tetragonal Sr2Fe2OS2F2 (#139) by MACE-MPA-0 (machine-learned potential) → unit cell volume 317.1 Å³, number of atoms in the cell 18
rhombohedral TaW3Mo3Al (#146) by optB86b-vdW → unit cell volume (hexagonal axes, 24 atoms) 381.8 Å³
YAlO2S (P4mm) by DFT-LDA → cell volume V 70.05 Å³, number of formula units Z 1
tetragonal Th2Ga (#140) by DFT (PBE) → unit cell volume (Z = 4) 333.2 Å³, volume per atom 27.77 Å³
Mg2Pb (Fm-3m) by r²SCAN+rVV10 → unit-cell volume 315.4 Å³, number of atoms in the cell 12, volume per atom 26.28 Å³
tetragonal K2MgSnS4 (#121) by hybrid DFT (HSE06) → unit cell volume 408.1 Å³, number of atoms in the cell 16, volume per atom 25.50 Å³
HoAuTeS (P3m1) by r²SCAN+rVV10 → unit-cell volume (Z = 1) 105.5 Å³, volume per atom 26.38 Å³
In2MnZrTe4 (I-42m) by DFT (PBEsol) → unit cell volume (16 atoms) 471.6 Å³